Calculated properties

Calculations on a sheet of Janus PtSSe (space group P3m1) (1 layer) with PBE+D3(BJ) yield a cleavage energy of 0.65 J m-2.